compound, space group, method, remark, result
NdOs2Al2B, #123, DFT-PBEsol, doubtful, ρ 10.11 g/cm^3; cell parameter along the c axis 5.523 Å; average nearest-neighbor distance at the 2-coordinate Nd site 2.762 Å
LiCaAlN2, #14, DFT (r2SCAN), -, ρ 2.98 g/cm^3; formation energy ΔEcp relative to the most competing phases -24 meV per atom; atomisation energy per atom 4.59 eV atom⁻¹